Simulation summary

Compound, Space group, System, Theory, Result
cubic ordered In0.75Ga0.25P, P-43m, -, r²SCAN, mean static permittivity 12.6; mean polar phonon 43 meV; mean phonon 27 meV
monoclinic Ni5Rh2Pt5, C2/m, -, r²SCAN, magnetisation 0.62 T; spin polarisation at Fermi level -49 %
monoclinic Y2Ge2O7, C2/m, p-type transport, HSE06 + SOC, Seebeck coefficient at 300 K (doping 1e+18 per cm³) 693 μV/K; Seebeck coefficient at 300 K (doping 1e+19 per cm³) 495 μV/K; Seebeck coefficient at 300 K (doping 1e+20 per cm³) 301 μV/K; Seebeck coefficient at 300 K (doping 1e+21 per cm³) 134 μV/K
monoclinic Nd3VO4Se3, Pm, -, r²SCAN, energy of formation -2.65 eV/atom
hexagonal SrP, P-62m, p-type transport, HSE06 + SOC, Seebeck coefficient at 300 K (doping 1e+18 per cm³) 472 μV/K; Seebeck coefficient at 300 K (doping 1e+19 per cm³) 281 μV/K; Seebeck coefficient at 300 K (doping 1e+20 per cm³) 122 μV/K; Seebeck coefficient at 300 K (doping 1e+21 per cm³) 33 μV/K
orthorhombic AgNbS3, Cmcm, -, r²SCAN, rms displacement along one axis at 298 K (Ag) 0.188 Å; rms displacement along one axis at 298 K (Nb) 0.067 Å; rms displacement along one axis at 298 K (S) 0.080 Å
orthorhombic HfCoAs, Pnma, -, HSE06 + SOC, undoped Seebeck coefficient with scattering by density of states (300 K) -14 μV/K; undoped Seebeck coefficient with scattering by density of states (600 K) -43 μV/K; undoped Seebeck coefficient with scattering by density of states (900 K) -50 μV/K
cubic Ba2GaRuO6, Fm-3m, -, r²SCAN + SOC, magnetic anisotropy constant 0.25 MJ/m³; magnetic anisotropy energy 0.20 meV per magnetic atom